First-principles data

Crystal & Space group & System & Functional & Surface energy [J/m²] \\
\hline
petedunnite (CaZnSi2O6) & C2/c & (110) surface, ending in O (out of SiO2) over SiO (out of SiO2) and O & r²SCAN & 1.00 \\